ScMgPd (Cmcm) by r2SCAN meta-GGA => Vzz(Sc) 1.10 ×10²¹ V/m², Sc quadrupolar asymmetry parameter ηQ 0.87, magnitude of the Sc quadrupole coupling constant 5.83 MHz, highest ν_NQR(Sc) 1.15 MHz, Vzz(Mg) 2.09 ×10²¹ V/m², Mg quadrupolar asymmetry parameter ηQ 0.23
BeCdSn2P4 (#82) by r2SCAN meta-GGA => Vzz(Be) 0.023 ×10²¹ V/m², Be quadrupolar asymmetry parameter ηQ 0.00, magnitude of the Be quadrupole coupling constant 0.029 MHz, highest ν_NQR(Be) 0.014 MHz, Vzz(Cd) -2.07 ×10²¹ V/m², Cd quadrupolar asymmetry parameter ηQ 0.00
CrHPO3·2H2O (P212121) by r2SCAN+U => Vzz(Cr) -2.76 ×10²¹ V/m², Cr quadrupolar asymmetry parameter ηQ 0.13, magnitude of the Cr quadrupole coupling constant 10.0 MHz, highest ν_NQR(Cr) 5.03 MHz, Vzz(P) -1.86 ×10²¹ V/m², P quadrupolar asymmetry parameter ηQ 0.20
C13H10BrN3 (#4) by r2SCAN+rVV10 => Vzz(Br) 74.6 ×10²¹ V/m², Br quadrupolar asymmetry parameter ηQ 0.09, magnitude of the Br quadrupole coupling constant 557 MHz, highest ν_NQR(Br) 279 MHz
RbGdMo2O8 (#164) by r2SCAN meta-GGA => Vzz(Rb) -4.16 ×10²¹ V/m², Rb quadrupolar asymmetry parameter ηQ 0.00, magnitude of the Rb quadrupole coupling constant 13.4 MHz, highest ν_NQR(Rb) 6.71 MHz, Vzz(Gd) -10.1 ×10²¹ V/m², Gd quadrupolar asymmetry parameter ηQ 0.00
EuGa2As2O7 (R32) by r2SCAN meta-GGA => Vzz(Eu) -7.92 ×10²¹ V/m², Eu quadrupolar asymmetry parameter ηQ 0.00, magnitude of the Eu quadrupole coupling constant 173 MHz, highest ν_NQR(Eu) 51.9 MHz, Vzz(Ga) -3.92 ×10²¹ V/m², Ga quadrupolar asymmetry parameter ηQ 0.00
V2ReSi (#40) by r2SCAN meta-GGA => Vzz(Re) 13.8 ×10²¹ V/m², Re quadrupolar asymmetry parameter ηQ 0.24, magnitude of the Re quadrupole coupling constant 647 MHz, highest ν_NQR(Re) 192 MHz, Vzz(Si) 0.65 ×10²¹ V/m², Si quadrupolar asymmetry parameter ηQ 0.80
Tl5Br2Cl3 (#12) by r2SCAN+rVV10 => Vzz(Br) -2.15 ×10²¹ V/m², Br quadrupolar asymmetry parameter ηQ 0.32, magnitude of the Br quadrupole coupling constant 16.0 MHz, highest ν_NQR(Br) 8.16 MHz
C34H32N4O8Zn2 (#2) by r2SCAN+rVV10 => Vzz(Zn) 2.93 ×10²¹ V/m², Zn quadrupolar asymmetry parameter ηQ 0.33, magnitude of the Zn quadrupole coupling constant 8.63 MHz, highest ν_NQR(Zn) 2.54 MHz
LaWBO6 (#4) by r2SCAN meta-GGA => Vzz(La) 9.08 ×10²¹ V/m², La quadrupolar asymmetry parameter ηQ 0.51, magnitude of the La quadrupole coupling constant 45.3 MHz, highest ν_NQR(La) 9.43 MHz, Vzz(W) 22.6 ×10²¹ V/m², W quadrupolar asymmetry parameter ηQ 0.17
BaMg2NiGa (#123) by r2SCAN meta-GGA => Vzz(Ga) -14.4 ×10²¹ V/m², Ga quadrupolar asymmetry parameter ηQ 0.00, magnitude of the Ga quadrupole coupling constant 59.6 MHz, highest ν_NQR(Ga) 29.8 MHz
C14H11NO (#2) by r2SCAN+rVV10 => Vzz(O) -14.1 ×10²¹ V/m², O quadrupolar asymmetry parameter ηQ 0.44, magnitude of the O quadrupole coupling constant 8.70 MHz, highest ν_NQR(O) 2.52 MHz, Vzz(N) -6.39 ×10²¹ V/m², N quadrupolar asymmetry parameter ηQ 0.50